DFT results

AmLa3Mn4O12 in No. 6 | HSE | size of the largest magnetic moment inside any americium atomic sphere: 5.44 Bohr magnetons | size of the largest magnetic moment inside any manganese atomic sphere: 3.41 Bohr magnetons
MnO4Ta in No. 2 | HSE | size of the largest magnetic moment inside any manganese atomic sphere: 3.32 Bohr magnetons
CoLa2O10Ti3 in No. 119 | HSE | size of the largest magnetic moment inside any cobalt atomic sphere: 2.60 Bohr magnetons
Cs2MnGeCl6 in Fm-3m | HSE | size of the largest magnetic moment inside any manganese atomic sphere: 4.47 Bohr magnetons
HfLi4MnO6 in No. 5 | HSE | size of the largest magnetic moment inside any manganese atomic sphere: 2.66 Bohr magnetons
BiCrO6Ti in No. 102 | HSE | size of the largest magnetic moment inside any chromium atomic sphere: 2.43 Bohr magnetons
AuCl6MnRb in No. 5 | HSE | size of the largest magnetic moment inside any manganese atomic sphere: 4.39 Bohr magnetons
CaLa3Fe4O12 in Pm | HSE | size of the largest magnetic moment inside any iron atomic sphere: 3.86 Bohr magnetons
Br3Ca2O2 in No. 12 | HSE | size of the largest magnetic moment inside any oxygen atomic sphere: 0.33 Bohr magnetons
F6FeKRb2 in No. 225 | HSE | size of the largest magnetic moment inside any iron atomic sphere: 4.12 Bohr magnetons
CaFeNa2O4 in No. 82 | HSE | size of the largest magnetic moment inside any iron atomic sphere: 3.03 Bohr magnetons | size of the largest magnetic moment inside any oxygen atomic sphere: 0.12 Bohr magnetons
Br6LiRb2Ru in No. 12 | HSE | size of the largest magnetic moment inside any ruthenium atomic sphere: 0.82 Bohr magnetons